First-principles data

With r²SCAN+rVV10, we obtain for Li4AgBr5 (P3m1) a number of electrons in occupied 4d states per Ag atom of 9.9, a centre of gravity of the occupied Ag 4d states with respect to the top of the valence band of -2.33 eV, a number of electrons in occupied 4p states per Br atom of 5.7 and a centre of gravity of the occupied Br 4p states with respect to the top of the valence band of -2.67 eV. Calculations on Ba2GaSn3 (Cm) with DFT (r2SCAN) yield a dNN(Ga–Sn) of 2.75 Å, a shortest Sn–Sn distance of 2.90 Å and a dNN(Ba–Ga) of 3.36 Å.